Calculated properties

| formula | space group | method | result |
|---|---|---|---|
| Zn4Au8Y | #139 | r2SCAN | plasma frequency 5.85 eV; rms Fermi velocity 8.50 ×10⁵ m/s; resistivity times mean free path 12.8 ×10⁻¹⁶ Ω m²; lowest plasma frequency 5.72 eV; highest plasma frequency 6.11 eV; resistivity times mean free path along best axis 11.8 ×10⁻¹⁶ Ω m² |
| Mo7W5 | #10 | r2SCAN | plasma frequency 7.66 eV; rms Fermi velocity 8.70 ×10⁵ m/s; resistivity times mean free path 7.68 ×10⁻¹⁶ Ω m²; lowest plasma frequency 7.63 eV; highest plasma frequency 7.68 eV; resistivity times mean free path along best axis 7.52 ×10⁻¹⁶ Ω m² |
| ReErSr2O6 | #225 | r2SCAN | plasma frequency 2.05 eV; rms Fermi velocity 2.65 ×10⁵ m/s; resistivity times mean free path 32.3 ×10⁻¹⁶ Ω m²; spin polarisation of current 100 % |
| CuIr3Hf4 | #25 | r2SCAN | plasma frequency 3.30 eV; rms Fermi velocity 3.79 ×10⁵ m/s; resistivity times mean free path 18.4 ×10⁻¹⁶ Ω m²; lowest plasma frequency 2.84 eV; highest plasma frequency 3.62 eV; resistivity times mean free path along best axis 15.6 ×10⁻¹⁶ Ω m² |
| Cu2ScYGe2 | #164 | r2SCAN | plasma frequency 2.97 eV; rms Fermi velocity 4.59 ×10⁵ m/s; resistivity times mean free path 28.0 ×10⁻¹⁶ Ω m²; lowest plasma frequency 2.00 eV; highest plasma frequency 3.36 eV; resistivity times mean free path along best axis 22.7 ×10⁻¹⁶ Ω m² |
| ordered Sc3PSe0.5S1.5 | #12 | r2SCAN | plasma frequency 3.76 eV; rms Fermi velocity 4.98 ×10⁵ m/s; resistivity times mean free path 18.5 ×10⁻¹⁶ Ω m²; lowest plasma frequency 3.08 eV; highest plasma frequency 4.40 eV; resistivity times mean free path along best axis 14.2 ×10⁻¹⁶ Ω m² |
| ordered Mn3Ge0.5Si0.5 | #123 | r2SCAN | plasma frequency 3.61 eV; rms Fermi velocity 3.78 ×10⁵ m/s; resistivity times mean free path 15.0 ×10⁻¹⁶ Ω m²; lowest plasma frequency 3.26 eV; highest plasma frequency 3.77 eV; resistivity times mean free path along best axis 13.5 ×10⁻¹⁶ Ω m² |
| GaCu6PtBa2 | #166 | r2SCAN | plasma frequency 3.24 eV; rms Fermi velocity 4.76 ×10⁵ m/s; resistivity times mean free path 23.0 ×10⁻¹⁶ Ω m²; lowest plasma frequency 3.18 eV; highest plasma frequency 3.28 eV; resistivity times mean free path along best axis 22.9 ×10⁻¹⁶ Ω m² |
| PtIr6Co | #12 | r2SCAN | plasma frequency 5.32 eV; rms Fermi velocity 4.02 ×10⁵ m/s; resistivity times mean free path 7.87 ×10⁻¹⁶ Ω m²; lowest plasma frequency 5.00 eV; highest plasma frequency 5.59 eV; resistivity times mean free path along best axis 7.21 ×10⁻¹⁶ Ω m² |
| Zn4Sr3Ge2 | #12 | r2SCAN | plasma frequency 3.29 eV; rms Fermi velocity 4.86 ×10⁵ m/s; resistivity times mean free path 24.4 ×10⁻¹⁶ Ω m²; lowest plasma frequency 2.62 eV; highest plasma frequency 3.80 eV; resistivity times mean free path along best axis 18.2 ×10⁻¹⁶ Ω m² |
| BaRu4Sn6 | I-42m | r2SCAN | plasma frequency 1.05 eV; rms Fermi velocity 1.39 ×10⁵ m/s; resistivity times mean free path 69.8 ×10⁻¹⁶ Ω m²; lowest plasma frequency 0.90 eV; highest plasma frequency 1.31 eV; resistivity times mean free path along best axis 47.0 ×10⁻¹⁶ Ω m² |
| Pt2RhMgB | #123 | r2SCAN | plasma frequency 1.23 eV; rms Fermi velocity 3.48 ×10⁵ m/s; resistivity times mean free path 133 ×10⁻¹⁶ Ω m²; lowest plasma frequency 1.20 eV; highest plasma frequency 1.28 eV; resistivity times mean free path along best axis 101 ×10⁻¹⁶ Ω m² |
| Ga4La | #139 | r2SCAN | plasma frequency 5.12 eV; rms Fermi velocity 8.31 ×10⁵ m/s; resistivity times mean free path 17.0 ×10⁻¹⁶ Ω m²; lowest plasma frequency 2.93 eV; highest plasma frequency 5.92 eV; resistivity times mean free path along best axis 13.2 ×10⁻¹⁶ Ω m² |
| Zn3CuRh2Hf3 | #189 | r2SCAN | plasma frequency 3.33 eV; rms Fermi velocity 3.88 ×10⁵ m/s; resistivity times mean free path 19.4 ×10⁻¹⁶ Ω m²; lowest plasma frequency 2.51 eV; highest plasma frequency 4.55 eV; resistivity times mean free path along best axis 12.1 ×10⁻¹⁶ Ω m² |
| Zn2CeBaSi2 | #164 | r2SCAN | plasma frequency 1.85 eV; rms Fermi velocity 2.16 ×10⁵ m/s; resistivity times mean free path 34.8 ×10⁻¹⁶ Ω m²; lowest plasma frequency 0.97 eV; highest plasma frequency 2.15 eV; resistivity times mean free path along best axis 26.6 ×10⁻¹⁶ Ω m² |
| Pt3PdV12 | #47 | r2SCAN | plasma frequency 2.53 eV; rms Fermi velocity 1.74 ×10⁵ m/s; resistivity times mean free path 15.1 ×10⁻¹⁶ Ω m²; lowest plasma frequency 2.10 eV; highest plasma frequency 2.73 eV; resistivity times mean free path along best axis 13.4 ×10⁻¹⁶ Ω m² |
| Rh3W | #194 | r2SCAN | plasma frequency 4.53 eV; rms Fermi velocity 3.80 ×10⁵ m/s; resistivity times mean free path 10.2 ×10⁻¹⁶ Ω m²; lowest plasma frequency 4.32 eV; highest plasma frequency 4.92 eV; resistivity times mean free path along best axis 8.27 ×10⁻¹⁶ Ω m² |
| PdRuTa2 | #123 | r2SCAN | plasma frequency 5.14 eV; rms Fermi velocity 4.83 ×10⁵ m/s; resistivity times mean free path 9.91 ×10⁻¹⁶ Ω m²; lowest plasma frequency 3.28 eV; highest plasma frequency 5.85 eV; resistivity times mean free path along best axis 7.59 ×10⁻¹⁶ Ω m² |
| Hf3Zr3CoGa2 | P-62m | r2SCAN | plasma frequency 3.71 eV; rms Fermi velocity 3.12 ×10⁵ m/s; resistivity times mean free path 12.6 ×10⁻¹⁶ Ω m²; lowest plasma frequency 2.31 eV; highest plasma frequency 5.52 eV; resistivity times mean free path along best axis 6.59 ×10⁻¹⁶ Ω m² |
| AuCu2GeSe4 | #121 | r2SCAN | plasma frequency 2.68 eV; rms Fermi velocity 3.12 ×10⁵ m/s; resistivity times mean free path 23.3 ×10⁻¹⁶ Ω m²; lowest plasma frequency 2.57 eV; highest plasma frequency 2.74 eV; resistivity times mean free path along best axis 22.2 ×10⁻¹⁶ Ω m² |
| FeMnVSi | #216 | r2SCAN | plasma frequency 0.86 eV; rms Fermi velocity 2.21 ×10⁵ m/s; resistivity times mean free path 157 ×10⁻¹⁶ Ω m² |
| Al2Au3Ag | #12 | r2SCAN | plasma frequency 5.49 eV; rms Fermi velocity 8.44 ×10⁵ m/s; resistivity times mean free path 14.6 ×10⁻¹⁶ Ω m²; lowest plasma frequency 5.21 eV; highest plasma frequency 5.74 eV; resistivity times mean free path along best axis 13.5 ×10⁻¹⁶ Ω m² |
| Bi2PdBa7O2 | #139 | r2SCAN+rVV10 | plasma frequency 1.52 eV; rms Fermi velocity 2.79 ×10⁵ m/s; resistivity times mean free path 67.0 ×10⁻¹⁶ Ω m²; lowest plasma frequency 0.48 eV; highest plasma frequency 1.83 eV; resistivity times mean free path along best axis 47.3 ×10⁻¹⁶ Ω m² |
| Sc | P63/mmc | r2SCAN | plasma frequency 2.72 eV; rms Fermi velocity 2.61 ×10⁵ m/s; resistivity times mean free path 17.6 ×10⁻¹⁶ Ω m²; lowest plasma frequency 2.05 eV; highest plasma frequency 3.00 eV; resistivity times mean free path along best axis 14.9 ×10⁻¹⁶ Ω m² |
| Ag10Pd2Sr | #69 | r2SCAN | plasma frequency 5.33 eV; rms Fermi velocity 8.28 ×10⁵ m/s; resistivity times mean free path 14.9 ×10⁻¹⁶ Ω m²; lowest plasma frequency 5.20 eV; highest plasma frequency 5.42 eV; resistivity times mean free path along best axis 14.0 ×10⁻¹⁶ Ω m² |
| HoPdSn | Pnma | r2SCAN | plasma frequency 3.85 eV; rms Fermi velocity 5.46 ×10⁵ m/s; resistivity times mean free path 19.0 ×10⁻¹⁶ Ω m²; lowest plasma frequency 3.51 eV; highest plasma frequency 4.34 eV; resistivity times mean free path along best axis 14.7 ×10⁻¹⁶ Ω m² |
| C14 ZrFe2 | P63/mmc | r2SCAN | plasma frequency 3.18 eV; rms Fermi velocity 3.19 ×10⁵ m/s; resistivity times mean free path 16.4 ×10⁻¹⁶ Ω m²; lowest plasma frequency 2.91 eV; highest plasma frequency 3.67 eV; resistivity times mean free path along best axis 12.0 ×10⁻¹⁶ Ω m² |
| Al2ZnCr | #119 | r2SCAN | plasma frequency 4.77 eV; rms Fermi velocity 5.59 ×10⁵ m/s; resistivity times mean free path 13.0 ×10⁻¹⁶ Ω m²; lowest plasma frequency 3.12 eV; highest plasma frequency 5.41 eV; resistivity times mean free path along best axis 10.3 ×10⁻¹⁶ Ω m² |
| Rb2Ni3RhF12 | R-3m | r2SCAN+U | plasma frequency 0.74 eV; rms Fermi velocity 0.75 ×10⁵ m/s; resistivity times mean free path 81.5 ×10⁻¹⁶ Ω m²; lowest plasma frequency 0.58 eV; highest plasma frequency 0.80 eV; resistivity times mean free path along best axis 80.9 ×10⁻¹⁶ Ω m² |
| LaCo2BC | Cmcm | r2SCAN | plasma frequency 2.25 eV; rms Fermi velocity 2.00 ×10⁵ m/s; resistivity times mean free path 21.5 ×10⁻¹⁶ Ω m²; lowest plasma frequency 2.07 eV; highest plasma frequency 2.49 eV; resistivity times mean free path along best axis 17.1 ×10⁻¹⁶ Ω m² |
| Pt2Co | #71 | r2SCAN | plasma frequency 6.06 eV; rms Fermi velocity 5.47 ×10⁵ m/s; resistivity times mean free path 8.54 ×10⁻¹⁶ Ω m²; lowest plasma frequency 5.02 eV; highest plasma frequency 7.36 eV; resistivity times mean free path along best axis 5.65 ×10⁻¹⁶ Ω m² |
| Ga3Pt4Y2Si | #115 | r2SCAN | plasma frequency 3.91 eV; rms Fermi velocity 6.10 ×10⁵ m/s; resistivity times mean free path 19.8 ×10⁻¹⁶ Ω m²; lowest plasma frequency 2.07 eV; highest plasma frequency 4.57 eV; resistivity times mean free path along best axis 14.5 ×10⁻¹⁶ Ω m² |